VASP (PBE) predicts that the Rh epilayer grown at 2.5 monolayers/s on a (100)-oriented Rh substrate at 670 K has a terrace barrier of 0.800 eV, a descent barrier of 1.03 eV, a log10 of the islands per cm² of 12.35, a seed left bare at 1 ML of 26.8 % and an atoms swapped into the seed of 0.0 %.